DFT results

Crystal & Space group & Functional & Result \\
\hline
orthorhombic Br5 Se1 Zr2 & #38 & DFT (r2SCAN) & net transport spin polarization along the majority-spin direction 0.0 %; lowest intraband plasma frequency over all polarization directions 0.12 eV; highest plasma energy ħω_p calculated with r2SCAN 3.27 eV; ρλ 74.5 10⁻¹⁶ Ω m²; best-axis resistivity scaling figure of merit ρ$_{0}$ × λ 24.9 10⁻¹⁶ Ω m²; √⟨v_F²⟩ 5.43 10⁵ m/s \\
orthorhombic Rh1 Zr2 & #70 & DFT (r2SCAN) & net transport spin polarization along the majority-spin direction 0.0 %; lowest intraband plasma frequency over all polarization directions 2.35 eV; highest Drude plasma frequency along any direction 2.80 eV; ρλ 18.2 10⁻¹⁶ Ω m²; best-axis resistivity scaling figure of merit ρ$_{0}$ × λ 15.6 10⁻¹⁶ Ω m²; ρ$_{0λ}$ along the worst transport axis 22.1 10⁻¹⁶ Ω m² \\
orthorhombic Ba1 Co1 P2 & #63 & DFT (r2SCAN) & net transport spin polarization along the majority-spin direction 0.0 %; lowest intraband plasma frequency over all polarization directions 0.40 eV; highest Drude plasma frequency along any direction 0.81 eV; ρλ 345.6 10⁻¹⁶ Ω m²; best-axis resistivity scaling figure of merit ρ$_{0}$ × λ 208.7 10⁻¹⁶ Ω m²; ρ$_{0λ}$ along the worst transport axis 680.8 10⁻¹⁶ Ω m² \\
ReAl & P4/nmm & r2SCAN+rVV10 & net transport spin polarization along the majority-spin direction 0.0 %; √⟨v_F²⟩ 4.06 10⁵ m/s; lowest intraband plasma frequency over all polarization directions 1.96 eV; ρλ 45.1 10⁻¹⁶ Ω m²; best-axis resistivity scaling figure of merit ρ$_{0}$ × λ 43.9 10⁻¹⁶ Ω m²; ρ$_{0λ}$ along the worst transport axis 47.8 10⁻¹⁶ Ω m² \\
A15 Nb$_{3}$Pt & - & DFT (r2SCAN) & net transport spin polarization along the majority-spin direction 0.0 %; lowest intraband plasma frequency over all polarization directions 2.67 eV; highest Drude plasma frequency along any direction 2.67 eV; ρλ 13.9 10⁻¹⁶ Ω m²; best-axis resistivity scaling figure of merit ρ$_{0}$ × λ 13.9 10⁻¹⁶ Ω m²; ρ$_{0λ}$ along the worst transport axis 13.9 10⁻¹⁶ Ω m² \\
tetragonal Ca1 H1 Pb1 Tl5 & #129 & r2SCAN+rVV10 & net transport spin polarization along the majority-spin direction 0.0 %; √⟨v_F²⟩ 9.34 10⁵ m/s; lowest intraband plasma frequency over all polarization directions 0.63 eV; ρλ 21.3 10⁻¹⁶ Ω m²; best-axis resistivity scaling figure of merit ρ$_{0}$ × λ 14.3 10⁻¹⁶ Ω m²; ρ$_{0λ}$ along the worst transport axis 825.5 10⁻¹⁶ Ω m² \\
shandite-type Rh$_{3}$Pb$_{2}$S$_{2}$ & - & DFT (r2SCAN) & net transport spin polarization along the majority-spin direction 0.0 %; lowest intraband plasma frequency over all polarization directions 2.60 eV; highest Drude plasma frequency along any direction 2.81 eV; ρλ 23.0 10⁻¹⁶ Ω m²; best-axis resistivity scaling figure of merit ρ$_{0}$ × λ 21.4 10⁻¹⁶ Ω m²; ρ$_{0λ}$ along the worst transport axis 26.7 10⁻¹⁶ Ω m² \\
tetragonal Ca1 Mg2 Pt2 & #139 & DFT (r2SCAN) & net transport spin polarization along the majority-spin direction 0.0 % \\